DFT results

compound; space group; system; method; result
W₅V₃; Im3̄m, #229; (110)-plane biaxial strain: +1.5%, cell clamped out of plane; hybrid DFT (HSE06); "density of states within about 0.2 eV of the Fermi level 0.550 states/eV per atom; energy relative to the unstrained cell 12.03 meV/atom; mean in-plane stress, positive in tension 8.191 GPa"
ZrHfCS; P6₃mc, #186; -; DFT (LDA); density of states within about 0.2 eV of the Fermi level 0.203 states/eV per atom
PbAuAs; P3m1, #156; -; DFT (PBEsol); "density of states within about 0.2 eV of the Fermi level 0.197 states/eV per atom; shear modulus (Hill average) 19.60 GPa; Young's modulus (Hill average) 53.69 GPa; elastic constant C11 122.3 GPa; elastic constant C12 88.30 GPa; elastic constant C13 44.85 GPa"
MnCrNb₂; Fm3̄m, #225; [001] axis strained uniaxially by -2%; DFT (r2SCAN); "density of states within about 0.2 eV of the Fermi level 0.816 states/eV per atom; mean Fermi velocity 4.027 10⁵ m/s; energy relative to the unstrained cell 6.375 meV/atom; uniaxial stress, positive in tension -7.335 GPa"
InAuSb; F-43m; -; DFT (PBEsol); "density of states within about 0.2 eV of the Fermi level 0.554 states/eV per atom; mean Fermi velocity 8.035 10⁵ m/s"
Sc₂Sb (101); P4/nmm, #129; film thickness 11.0 Å; DFT (r2SCAN); density of states within about 0.2 eV of the Fermi level 1.266 states/eV per atom
PdRh₂MgB; P4/mmm, #123; -; hybrid DFT (HSE06); density of states within about 0.2 eV of the Fermi level 0.719 states/eV per atom
Rh₃TaTi₂; P4/mmm, #123; -; DFT (r2SCAN); "density of states within about 0.2 eV of the Fermi level 0.962 states/eV per atom; Drude plasma energy (mean over directions) 5.066 eV; Drude plasma energy (in the basal plane) 5.071 eV; Drude plasma energy (along c) 5.058 eV; resistivity times mean free path, ρλ (mean over directions) 8.186 10⁻¹⁶ Ω m²; resistivity times mean free path, ρλ (in the basal plane) 8.011 10⁻¹⁶ Ω m²"
BaLaNi2Bi2; P-3m1; -; LDA (VWN); density of states within about 0.2 eV of the Fermi level 0.774 states/eV per atom
ordered InSbS₁.₅Te₁.₅; Pm, #6; two-dimensional structure, 2-layer; DFT (LDA); density of states within about 0.2 eV of the Fermi level 0.240 states/eV per atom
Ge₃SSe₃Te₂; P3m1, #156; biaxial ε∥ = -2.4%, (0001) plane; HSE06+D3(BJ); density of states within about 0.2 eV of the Fermi level 0.389 states/eV per atom
Sn₄AgSe₅ (110); I4/m, #87; film thickness 13.0 Å; hybrid DFT (HSE06); density of states within about 0.2 eV of the Fermi level 0.286 states/eV per atom
FeTi₅; P4/mmm, #123; -; TM; density of states within about 0.2 eV of the Fermi level 1.185 states/eV per atom
Zn₂Au₂Pd; R3̄m, #166; under 3 GPa pressure; LAK; density of states within about 0.2 eV of the Fermi level 0.209 states/eV per atom
InPd₅; C2/m, #12; -; optB86b-vdW; density of states within about 0.2 eV of the Fermi level 0.889 states/eV per atom
SnCd₄Se₂Te₃; R3m, #160; -; TASK; density of states within about 0.2 eV of the Fermi level 0.126 states/eV per atom
Al₄N₂PSb; Pm, #6; [001] axis strained uniaxially by +1%; DFT (PBEsol); "density of states within about 0.2 eV of the Fermi level 0.123 states/eV per atom; energy relative to the unstrained cell 0.611 meV/atom; uniaxial stress, positive in tension 1.157 GPa"
TeSe₂; Cmmm, #65; -; MS-PBEl; "density of states within about 0.2 eV of the Fermi level 0.583 states/eV per atom; mean Fermi velocity 3.915 10⁵ m/s"
ZnRh₂Ba (112̄0); R3̄m, #166; film thickness 6.6 Å; r²SCAN+SOC; density of states within about 0.2 eV of the Fermi level 0.850 states/eV per atom
Mo₄W₂Nb; C2/m, #12; under 4 GPa pressure; SOGGA; density of states within about 0.2 eV of the Fermi level 0.478 states/eV per atom
NbWGe; P-62m; -; rev-vdW-DF2; density of states within about 0.2 eV of the Fermi level 0.405 states/eV per atom
ScMnSb₂; P3̄m1, #164; -; hybrid DFT (HSE06); "density of states within about 0.2 eV of the Fermi level 0.347 states/eV per atom; spin polarisation near the Fermi level 78.14 %; shear modulus (Hill average) 27.85 GPa; Young's modulus (Hill average) 72.62 GPa; elastic constant C11 84.24 GPa; elastic constant C12 45.84 GPa"
NbTiCN (110); I4₁md, #109; film thickness 4.6 Å; r²SCAN+SOC; density of states within about 0.2 eV of the Fermi level 0.461 states/eV per atom
Ba2LaZrO6; C2/m; -2.4% uniaxial strain along [010], other dimensions held; hybrid DFT (HSE06); "density of states within about 0.2 eV of the Fermi level 0.769 states/eV per atom; energy relative to the unstrained cell 4.914 meV/atom; uniaxial stress, positive in tension -4.104 GPa"